First-principles data

1. TiBaS3 (R3m): PBEsol conventional cell volume (hexagonal axes) 327.6 Å³, number of formula units Z 3